compound & space group & theory & remark & result \\
\hline
AlIn$_2$GaAs$_2$P$_2$ & No. 35 & r²SCAN & - & unit-cell volume 386.5 Å³; number of formula units Z 2 \\
ordered Mg$_{0.5}$Zn$_{0.5}$O & No. 21 & GGA-PBEsol & - & unit cell volume (24 atoms) 283.8 Å³ \\
Ca$_4$GeSiO$_8$ & No. 11 & r2SCAN+rVV10 & - & unit cell volume 390.0 Å³; number of formula units Z 2 \\
LaYO3 & R-3 & GGA-PBEsol & - & volume of the conventional unit cell (hexagonal axes, 30 atoms) 470.1 Å³; volume per atom 15.67 Å³ \\
VTaO4 & I-4m2 & GGA-PBEsol & - & unit cell volume 144.8 Å³; number of atoms in the cell 12 \\
Ni & Fm-3m & rSCAN & - & cell volume V 41.96 Å³; number of atoms in the cell 4; volume per atom 10.49 Å³ \\
Mo4SSe6Te & Cm & GFN1-xTB (tight binding) & doubtful: it relaxed to a cell whose proportions differ from the given one's by over 8% & volume of the unit cell (24 atoms) 475.9 Å³ \\
Zn2GaNO2 & Cmc21 & r2SCAN+rVV10 & - & unit-cell volume (Z = 4) 278.6 Å³ \\
La2SiO5 & C2/c & r2SCAN+SOC & - & unit cell volume 1561 Å³; number of atoms in the cell 96 \\
PbSnS$_2$ & No. 166 & GGA-PBE & - & volume of the unit cell (hexagonal axes, Z = 3) 311.9 Å³; volume per atom 25.99 Å³ \\
Pb2SnS3 & P-3m1 & PET-OMAD-S (machine-learned potential) & - & conventional cell volume 150.0 Å³; number of atoms in the cell 6 \\
BaLa2Se3 & P-3m1 & OFR2 & doubtful: the cell isn't fully relaxed & volume of the unit cell 177.3 Å³; number of atoms in the cell 6 \\
LiMgMn2Te4 & I-4 & r2SCANh & - & unit cell volume 509.4 Å³; number of formula units Z 2 \\
HfTi$_3$O$_8$ & No. 65 & PET-MAD-S 1.6+D3(BJ) (machine-learned potential) & - & unit-cell volume 260.4 Å³; number of formula units Z 2 \\
Tl$_2$NiBr$_5$ & No. 107 & GGA-PBEsol & - & unit cell volume (16 atoms) 480.1 Å³; volume per atom 30.01 Å³ \\
NaCaB4C4 & I422 & r²SCAN & - & unit cell volume 211.0 Å³; number of atoms in the cell 20 \\